{"compound": "Ge1 Pd1 Ti1", "space_group": "Pnma", "method": "r2SCAN meta-GGA", "solar-weighted absorptance of an optically thick sample [%]": 43, "luminous transmittance T_lum for a 10 nm thin film [%]": 21, "hyperbolic spectral bandwidth Δ(ħω) [eV]": 0.00, "mean imaginary part of the interband dielectric function from 800 to 2500 nm": 41}
{"compound": "Fe1 Ge2 Hf6", "space_group": "P-62m", "method": "r2SCAN meta-GGA", "MFA critical temperature T_c [K]": 382, "Weiss constant θ [K]": 382, "bandwidth of the spin-wave dispersion [meV]": 159}
{"compound": "CdZn4Se5", "space_group": "R3m", "system": "(11-20) surface", "method": "r2SCAN+rVV10", "surface energy σ [J/m2]": 0.49}
{"compound": "As1 Bi5 Sr8", "space_group": "I-4", "method": "r2SCAN+rVV10", "formation energy [eV per atom]": -1.13}
{"compound": "K(HF)2(AsF6)", "space_group": "C2/m", "method": "r2SCAN meta-GGA", "3p-projected electron count per K site in the occupied bands": 6.0, "mean energy of the filled potassium 3p states measured from the valence band edge [eV]": -8.86, "4s-projected electron count per As site in the occupied bands": 0.6, "mean energy of the filled arsenic 4s states measured from the valence band edge [eV]": -8.24, "4p-projected electron count per As site in the occupied bands": 0.9, "mean energy of the filled arsenic 4p states measured from the valence band edge [eV]": -4.44}
{"compound": "Cu1 Sc5 Se8", "space_group": "F-43m", "system": "at a temperature of 600 K", "method": "r2SCAN meta-GGA", "lattice thermal conductivity κ_L [W m-1 K-1]": 1.8, "isotopically pure κ_ph [W m-1 K-1]": 1.8, "lattice thermal conductivity κ_L for 100 nm grains [W m-1 K-1]": 1.3, "lattice component of thermal diffusivity [mm²/s]": 1.1, "constant-volume heat capacity [MJ/(m³ K)]": 1.68, "specific-heat-weighted anharmonic phonon linewidth in percent of frequency": 4.5}
{"compound": "AgNiSbXeF11", "space_group": "C2/c", "method": "r2SCAN meta-GGA", "modulus of rigidity (G) [GPa]": 16, "E [GPa]": 37}
{"compound": "HfTiS6", "space_group": "Pm", "system": "at 300 K", "method": "r2SCAN+rVV10", "phonon frequency at which cumulative κ_lat reaches 50% of the total [1/cm]": 52, "phonon frequency at which cumulative κ_lat reaches 90% of the total [1/cm]": 144}
{"compound": "Ca2 Si3 Zn2", "space_group": "Cmcm", "method": "r2SCAN meta-GGA", "mean Bader charge on calcium atoms [e]": 1.34, "mean Bader charge on zinc atoms [e]": 0.03, "mean Bader charge on silicon atoms [e]": -0.91}
{"compound": "Ba3Pd4Zn4", "space_group": "I-43m", "method": "r2SCAN meta-GGA", "calculated bandgap energy [eV]": 0.00}
{"compound": "Mo1 Ru2 Zr3", "space_group": "P4/mmm", "method": "DFT (PBEsol)", "lowest ω_opt(Γ) (< 0 if imaginary) [1/cm]": 86.09}
{"compound": "Cu3 In1 Te4", "space_group": "I-42m", "system": "neutral V_Cu", "method": "r2SCAN+rVV10", "vacancy-induced change in total magnetic moment [Bohr magnetons]": 0.00}
{"compound": "a-Al₂Si₂O₇/GaN", "method": "r2SCAN meta-GGA", "remark": "a learned potential made the glass", "dielectric layer mass density [g/cc]": 2.38, "electronic contribution to the insulator's dielectric constant": 2.26}
{"compound": "Cl3 Fr1 Ge1", "space_group": "R3m", "method": "HSE06 hybrid DFT", "calculated lowest direct bandgap [eV]": 2.62, "calculated electronic band gap E_g with SOC included [eV]": 2.54, "calculated direct gap E_g,dir with spin-orbit coupling included [eV]": 2.54}
{"compound": "NaNb13O33", "space_group": "C2/m", "method": "r2SCAN meta-GGA", "E_hull [meV per atom]": 8, "atomisation energy per atom [eV per atom]": 6.67, "mass density [g/cc]": 4.40}
{"compound": "Ba1 Sr5 Te6", "space_group": "C2/m", "system": "holes", "method": "HSE06+SOC", "maximum power factor per unit relaxation time (PF/τ) at 300 K [×10¹⁰ W/(m K² s)]": 5.5, "maximum power factor per unit relaxation time (PF/τ) at 600 K [×10¹⁰ W/(m K² s)]": 15, "maximum power factor per unit relaxation time (PF/τ) at 900 K [×10¹⁰ W/(m K² s)]": 26}
{"compound": "Ho11 In6 Si4", "space_group": "I4/mmm", "method": "r2SCAN meta-GGA", "mean Bader charge on holmium atoms [e]": 1.43, "mean Bader charge on indium atoms [e]": -1.24, "mean Bader charge on silicon atoms [e]": -2.08}
{"compound": "scheelite-type SrMoO₄", "system": "at a temperature of 600 K", "method": "r2SCAN meta-GGA", "lattice thermal conductivity along the a axis [W m-1 K-1]": 2.1, "κ_L,b [W m-1 K-1]": 2.1, "lattice thermal conductivity along [001] [W m-1 K-1]": 1.9}
{"compound": "MgCd2Be2Te5", "space_group": "I-4m2", "method": "PET-MAD-S 1.6 (machine-learned potential)", "lowest ω_opt(Γ) (< 0 if imaginary) [1/cm]": 33.14}
{"compound": "Mn1 Nb1 Pd14", "space_group": "P4/mmm", "method": "r2SCAN+SOC", "spin part of the magnetisation [T]": 0.25}
{"compound": "MnP-type RhSb", "method": "r2SCAN meta-GGA", "optical dielectric constant (real part, 633 nm)": 6.5, "ε_2 at 633 nm": 22}
{"compound": "C2 Mg1", "space_group": "P4₂/mnm", "system": "+1% biaxial (001) strain at constant perpendicular cell length", "method": "M06-2X", "calculated minimum vertical band gap [eV]": 6.797}
{"compound": "Ir3 Pd1 Sc4", "space_group": "P4/mmm", "method": "r2SCAN meta-GGA", "optical dielectric constant (real part, 633 nm)": -7.7, "ε_2 at 633 nm": 12}
{"compound": "LuTiSi", "space_group": "P4/nmm", "method": "r2SCAN meta-GGA", "R at λ = 450 nm [%]": 52, "R at λ = 550 nm [%]": 49, "R at λ = 633 nm [%]": 46, "R at λ = 650 nm [%]": 44}
{"compound": "Al1 Sc1 V1", "space_group": "Imma", "method": "r2SCAN meta-GGA", "modulus of rigidity (G) [GPa]": 55.6, "E [GPa]": 139, "Poisson ratio (ν)": 0.25, "mass density [g/cc]": 3.75, "bulk modulus B [GPa]": 90.8, "universal anisotropy": 0.49}
{"compound": "Ga9 Mn2 Y3", "space_group": "Immm", "method": "r2SCAN meta-GGA", "Y 4d contribution to N(E_F) in states per eV per Y atom": 0.38, "Mn 3d contribution to N(E_F) in states per eV per Mn atom": 0.61, "Ga 4s contribution to N(E_F) in states per eV per Ga atom": 0.021, "Ga 4p contribution to N(E_F) in states per eV per Ga atom": 0.14}
{"compound": "Ag2 O3", "space_group": "Fdd2", "system": "Cl_O, 8a site at x = 0, y = 0, z = 0.09, in equilibrium with the competing phases the host would decompose into", "method": "r2SCAN with HSE06 band edges", "remark": "further charges may be stable", "ΔE_f(q = 0) with the Fermi energy at the VBM [eV]": 1.85}
{"compound": "As3 Ge1 In1 Zn1", "space_group": "Cm", "method": "HSE06+SOC", "S (undoped, third-best conducting axis, 300 K) [μV/K]": -436, "S (undoped, third-best conducting axis, 600 K) [μV/K]": -269, "S (undoped, third-best conducting axis, 900 K) [μV/K]": -189}
{"compound": "In1 Ir1 Y4", "space_group": "F-43m", "method": "r2SCAN meta-GGA", "remark": "without LO-TO splitting", "highest phonon wavenumber at q = 0 (without LO–TO splitting) [1/cm]": 188}
{"compound": "Ba2CdAs2", "space_group": "Cmc21", "system": "holes", "method": "HSE06+SOC", "Seebeck coefficient at 900 K and a carrier concentration of 1e+18 cm⁻³ [μV/K]": 610, "Seebeck coefficient at 900 K and a carrier concentration of 1e+19 cm⁻³ [μV/K]": 424, "Seebeck coefficient at 900 K and a carrier concentration of 1e+20 cm⁻³ [μV/K]": 241, "Seebeck coefficient at 900 K and a carrier concentration of 1e+21 cm⁻³ [μV/K]": 100}
{"compound": "N1 V8", "space_group": "P4₂/mnm", "method": "r2SCAN meta-GGA", "first moment of the normalized vanadium partial phonon density of states [1/cm]": 234, "first moment of the normalized nitrogen partial phonon density of states [1/cm]": 577}
{"compound": "Al3 Co2 Cu1", "space_group": "P4/mmm", "method": "DFT-LDA", "DOS near E_F (about ±0.2 eV) [states/eV per atom]": 0.412}